Calculations on GeBr$_3$Cl (Pmn2$_1$) with r2SCAN+rVV10 shifted to the HSE06 gap yield a refractive index along the a axis at 589 nm of 1.87, a b-axis refractive index at 589 nm of 1.83 and a refractive index at 589 nm for light polarized along c of 1.88.
With DFT-r2SCAN, we obtain for Ca$_5$Al$_2$P$_6$ (Pbam) a net spin moment of 0.00 μB per atom.
With DFT-HSE06, we obtain for the (001) surface of Ba$_6$Bi$_2$Te$_3$O$_{18}$ (Immm) (terminated by 2 O over BiTeO$_2$, from the bulk band edges) a surface electron affinity (EA) of 3.31 eV.
Calculations on La$_2$Ga$_4$O$_9$ (Pbam) with DFT-r2SCAN (remark: has imaginary modes) yield a most negative phonon frequency of -165 cm-1, a maximum phonon frequency of 904 cm-1 and a frequency of the uppermost LO branch as q → 0 of 904 cm-1.
Calculations on a dilute Sn dopant in orthorhombic molybdenum digermanide with DFT-r2SCAN (remark: it replaces Ge; with a chemical potential of -0.14 eV for the replaced atom) yield a solution energy relative to the elemental solute of 0.47 eV.
Calculations on Fe2(CO3)3 (R3) with DFT-HSE06 yield a magnitude of the largest Fe magnetic moment within atomic spheres of 4.06 μ_B.
With r2SCAN+rVV10, we obtain for Cs3NaAg2P2 (Pm) a hull distance of 54 meV per atom, a cohesion energy of 2.49 eV per atom and a crystallographic density D$_x$ of 4.52 g cm⁻³.
Calculations on Ti$_2$FeRh$_9$ (P4/mmm) with DFT-r2SCAN yield an E$_f$ of -0.48 eV per atom.
With rigid-ion Morse (force field), we obtain for Ni$_4$SnSiO$_8$ (F-43m) (under 8 GPa) a volume per atom of 10.1 Å³ per atom.
Calculations on n-type conduction in rock salt thulium monoantimonide with r2SCAN + SOC (remark: The undoped crystal's own electrons and holes change the coefficient by 10 μV/K or more up to 10²⁰ per cm³ at 300 K, up to 10²¹ at 600 K and up to 10²¹ at 900 K, and the second set's often at heavier doping and lower temperature too. Those values hang on the overlap, and on giving electrons and holes the same relaxation time. r2SCAN can close a real gap. In the DFT code and without spin-orbit coupling, HSE06 gives these bands no gap) yield a Seebeck coefficient α for a doping density of 1e+18/cm³ at 300 K of -7 uV/K, a Seebeck coefficient α for a doping density of 1e+19/cm³ at 300 K of -7 uV/K, a Seebeck coefficient α for a doping density of 1e+20/cm³ at 300 K of -7 uV/K and a Seebeck coefficient α for a doping density of 1e+21/cm³ at 300 K of -10 uV/K.
Calculations on LiRaLaTeO$_6$ (F-43m) with DFT-r2SCAN yield a 5d-projected electron count per La site in the occupied bands of 1.1, a VBM-referenced center of mass of the occupied La 5d partial DOS of -2.23 eV, a 4f-projected electron count per La site in the occupied bands of 0.2, a VBM-referenced center of mass of the occupied La 4f partial DOS of -1.35 eV, a 5s-projected electron count per Te site in the occupied bands of 0.7 and a VBM-referenced center of mass of the occupied Te 5s partial DOS of -8.75 eV.
With HSE06 with r2SCAN's spin-orbit shift, we obtain for monolayer Cu$_2$WS$_4$ stacked on monolayer WTe$_2$ a theoretical energy gap of the bottom layer of 1.139 eV and a theoretical energy gap of the top layer of 2.485 eV.